Simulation summary

| crystal | symmetry | theory | unit cell volume [Å³] | number of atoms in the cell | volume per atom [Å³] |
|---|---|---|---|---|---|
| orthorhombic Hg2ZnSeTe2 | Imm2, No. 44 | DFT (LDA) | 362.4 | 12 | 30.20 |